{"formula": "o-thulium manganite", "xc": "HSEsol", "net magnetic moment [μB/formula unit]": 6.0}
{"formula": "B3Ir2Rh", "sg": "P63/mmc, #194", "xc": "DFT-r2SCAN", "magnetic moment [μB per formula unit]": 0.00}
{"formula": "Mn3Nb2Si", "sg": "R-3m, #166", "xc": "mBEEF", "remark": "another spin order may be lower", "magnetic moment per formula unit [μB]": 4.37}
{"formula": "ScInSe2", "sg": "R-3m", "xc": "r2SCAN+rVV10", "magnetic moment [μB per formula unit]": 0.00}
{"formula": "potassium cuprate(III)", "sg": "Cmcm, #63", "xc": "r2SCAN+U", "net moment per formula unit [μB]": 0.00}
{"formula": "O5RhTiY", "sg": "P21/c, #14", "xc": "DFT-r2SCAN", "magnetic moment per formula unit [μB]": 0.00}
{"formula": "H3NiRb", "sg": "P63/mmc, #194", "xc": "DFT-r2SCAN", "total magnetic moment [μB per formula unit]": 0.00}
{"formula": "half-Heusler niobium iron antimonide", "xc": "DFT-HSE06", "total spin moment per formula unit [μB]": 0.00}
{"formula": "PSbV", "sg": "P2, #3", "xc": "r2SCAN+rVV10", "remark": "the magnetic order is undecided", "total spin moment [μB per formula unit]": 0.28}
{"formula": "GaNSc3", "sg": "Pm-3m, #221", "xc": "DFT-PBE", "total spin moment per formula unit [μB]": 0.00}
{"formula": "FeNiPt8", "sg": "P2/m, #10", "xc": "optB86b-vdW", "remark": "another spin order may be lower", "total spin moment per formula unit [μB]": 5.13}
{"formula": "O4Sn2V", "sg": "P42/mbc, #135", "xc": "DFT-r2SCAN", "magnetic moment [μB/formula unit]": 0.00}
{"formula": "half-Heusler IrSbTi", "sg": "F-43m, #216", "xc": "DFT-r2SCAN", "magnetic moment [μB/formula unit]": 0.00}
{"formula": "EuAg5", "sg": "F-43m", "xc": "DFT-PBEsol", "remark": "another spin order may be lower", "total magnetic moment [μB/formula unit]": 7.16}
{"formula": "CuO4TiV", "sg": "C2/m, #12", "xc": "PBE+U", "total magnetic moment per formula unit [μB]": 0.00}
{"formula": "Nb4O7Ta6", "sg": "P4/mmm, #123", "xc": "DFT-r2SCAN", "magnetic moment [μB per formula unit]": 0.00}
{"formula": "BiNiO6W", "sg": "C2/m, #12", "xc": "PBE+U", "remark": "another spin order may be lower", "magnetic moment [μB per formula unit]": 1.63}
{"formula": "MgS2O6F2", "sg": "P-3", "xc": "r2SCAN+rVV10", "magnetic moment per formula unit [μB]": 0.00}
{"formula": "B4Ho2OsRe", "sg": "Pmn21, #31", "xc": "DFT-PBE", "remark": "4f moments left out", "total magnetic moment [μB/formula unit]": 0.00}
{"formula": "Cs2O10Rh2Sn3", "sg": "C2/m, #12", "xc": "DFT-r2SCAN", "total magnetic moment [μB/formula unit]": 0.00}
{"formula": "TiPt6Sn", "sg": "R-3m", "xc": "DFT-r2SCAN", "total magnetic moment [μB/formula unit]": 0.00}
{"formula": "FeMnSi2Y", "sg": "C2, #5", "xc": "optPBE-vdW", "remark": "another spin order may be lower", "total spin moment [μB/formula unit]": 2.38}
{"formula": "Mn2Ni3Cu3", "sg": "R32", "xc": "DFT-PBEsol", "remark": "another spin order may be lower", "total spin moment [μB/formula unit]": 7.87}
{"formula": "GePt2", "sg": "P-3, #147", "xc": "DFT-r2SCAN", "magnetic moment [μB per formula unit]": 0.00}